Ba2AlNbO6 (P4/mmm); hybrid DFT (HSE06); unit-cell volume: 127.4 Å³; number of formula units Z: 1; volume per atom: 12.74 Å³
Sc2NiPtSe7 (Imma); DFT (r2SCAN); unit-cell volume (Z = 4): 941.6 Å³; volume per atom: 21.40 Å³
CdHgAsF (P-6m2); PBE+D3(BJ); unit-cell volume: 93.11 Å³; number of formula units Z: 1
Ge3Si5 (R3m); PET-MAD-S 1.6 (machine-learned potential); unit-cell volume (hexagonal axes): 505.6 Å³; number of formula units Z: 3; volume per atom: 21.07 Å³
Al3AsSe3 (R3m); DFT-PBEsol; unit-cell volume (hexagonal axes, 21 atoms): 466.0 Å³
CeCrS3 (Pnma); PET-OMat-S (machine-learned potential); unit-cell volume: 382.9 Å³; number of atoms in the cell: 20
TlBi2CuTe4 (Cmc21); r2SCAN+rVV10; unit-cell volume (32 atoms): 1024 Å³; volume per atom: 32.00 Å³
AlVTe2O8 (P21/c); HSEsol; unit-cell volume: 608.6 Å³; number of atoms in the cell: 48
Li3C2I (Cm); DFT (r2SCAN); unit-cell volume (Z = 2): 229.8 Å³
Ga2SiO3 (Cmc21); DFT (r2SCAN); unit-cell volume: 315.8 Å³; number of formula units Z: 4
NbMoN2 (P-3m1); revTPSS; unit-cell volume (4 atoms): 41.96 Å³
Ba4CaGe (P4/nmm); DFT (r2SCAN); unit-cell volume (24 atoms): 1202 Å³; volume per atom: 50.09 Å³
TiVBi (I4/mmm); r2SCAN+rVV10; unit-cell volume (Z = 4): 259.9 Å³
Pd2Ni (P-3m1); WC; unit-cell volume: 40.52 Å³; number of formula units Z: 1
CaBi (P63/mmc); DFT-PBEsol; unit-cell volume (4 atoms): 134.9 Å³; volume per atom: 33.72 Å³
AuGeSb (P213); r2SCAN+D4; unit-cell volume (12 atoms): 264.1 Å³; volume per atom: 22.01 Å³